Computed values

Task: estimate the r2SCAN with spin–orbit coupling result for monoclinic CrNaP2Se6 (space group C2).
Answer: MAE/V 0.042 MJ/m³, E_MAE 0.062 meV per magnetic atom and spin-only magnetisation 0.15 T

Task: estimate the r2SCAN with spin–orbit coupling result for monoclinic Pt6Rh2Ni (space group C2/m).
Answer: MAE/V 2.99 MJ/m³, E_MAE 0.82 meV per magnetic atom, κ (magnetic hardness) 4.77, theoretical (BH)_max 33 kJ/m³ and spin-only magnetisation 0.41 T